{"compound": "NiGe2", "space_group": "Pnnm, no. 58", "method": "HISS", "volume of the unit cell [Å³]": 89.68, "number of atoms in the cell": 6}
{"compound": "Li2Pd4BiAsO8", "space_group": "P4mm, no. 99", "method": "SevenNet-0 (machine-learned potential)", "conventional cell volume (16 atoms) [Å³]": 212.5, "volume per atom [Å³]": 13.28}
{"compound": "HfZrTi2O8", "space_group": "P422, no. 89", "method": "GGA-PBEsol", "cell volume [Å³]": 123.9, "number of formula units Z": 1}
{"compound": "RbLiZrF6", "space_group": "P312, no. 149", "method": "LAK", "cell volume (Z = 1) [Å³]": 151.3}
{"compound": "3R-WSe2", "space_group": "R3m", "method": "PET-OMat-S+D3(BJ) (machine-learned potential)", "volume of the unit cell (hexagonal axes) [Å³]": 179.8, "number of atoms in the cell": 9, "volume per atom [Å³]": 19.98}
{"compound": "BaSb2F12", "space_group": "P-1", "method": "r2SCAN+rVV10", "unit cell volume [Å³]": 207.9, "number of formula units Z": 1, "volume per atom [Å³]": 13.86}
{"compound": "Y3ZnGa2", "space_group": "P4/mmm, no. 123", "method": "SevenNet-l3i5 (machine-learned potential)", "volume of the unit cell [Å³]": 137.8, "number of formula units Z": 1}
{"compound": "HfZr7C4As", "space_group": "R3m, no. 160", "method": "LDA", "cell volume (hexagonal axes, Z = 3) [Å³]": 661.8}
{"compound": "AgSn4", "space_group": "Ccce, no. 68", "method": "GGA-PBEsol", "unit cell volume (Z = 4) [Å³]": 498.0}
{"compound": "Nb2WMo3S6Se6", "space_group": "P-62m", "method": "GFN1-xTB (tight binding)", "remark": "doubtful: it relaxed to a cell whose proportions differ from the given one's by over 8%", "unit cell volume [Å³]": 321.3, "number of atoms in the cell": 18, "volume per atom [Å³]": 17.85}
{"compound": "TiB", "space_group": "Cmcm", "method": "MS-PBEl", "conventional cell volume (Z = 4) [Å³]": 85.30, "volume per atom [Å³]": 10.66}
{"compound": "La3Te2O", "space_group": "C2/m, no. 12", "method": "MACE-MPA-0 (machine-learned potential)", "cell volume V (12 atoms) [Å³]": 330.9}
{"compound": "PbTi2O6", "space_group": "C2/m", "method": "r2SCAN+rVV10", "unit-cell volume (18 atoms) [Å³]": 215.1, "volume per atom [Å³]": 11.95}
{"compound": "AgNbMoAl", "space_group": "P4mm", "method": "LAK", "unit cell volume (4 atoms) [Å³]": 71.25, "volume per atom [Å³]": 17.81}
{"compound": "V3S2", "space_group": "I4/mmm, no. 139", "method": "HSE06+D3(BJ)", "remark": "doubtful: this method may have relaxed the cell to another structure than the given one", "cell volume (10 atoms) [Å³]": 127.3, "volume per atom [Å³]": 12.73}
{"compound": "LiBrF6", "space_group": "R-3m, no. 166", "method": "PET-MAD-S 1.6 (machine-learned potential)", "cell volume V (hexagonal axes, 24 atoms) [Å³]": 389.2}
{"compound": "La2ScAlO6", "space_group": "C2/m", "method": "r²SCAN", "volume of the conventional unit cell [Å³]": 241.3, "number of atoms in the cell": 20}
{"compound": "MgH2", "space_group": "I41/amd, no. 141", "method": "HSE06", "volume of the conventional unit cell (12 atoms) [Å³]": 134.9}
{"compound": "WMo3Se4Te4", "space_group": "Imm2", "method": "rVV10", "unit-cell volume [Å³]": 576.8, "number of formula units Z": 2, "volume per atom [Å³]": 24.03}
{"compound": "vacancy-ordered double perovskite Cs2SnCl6", "space_group": "Fm-3m", "method": "r²SCAN", "unit cell volume [Å³]": 1143, "number of atoms in the cell": 36}
{"compound": "BaAl2O4", "space_group": "Pnma, no. 62", "method": "r²SCAN", "conventional cell volume [Å³]": 329.6, "number of formula units Z": 4}
{"compound": "MgAl2S4", "space_group": "R-3m", "method": "HSE06+D3", "unit cell volume (hexagonal axes, 21 atoms) [Å³]": 432.7}
{"compound": "Be4SiO3N2", "space_group": "Cmc21", "method": "r²SCAN", "cell volume [Å³]": 302.8, "number of atoms in the cell": 40}
{"compound": "Cr2SnGe", "space_group": "Pmc21, no. 26", "method": "r²SCAN", "conventional cell volume [Å³]": 143.0, "number of formula units Z": 2}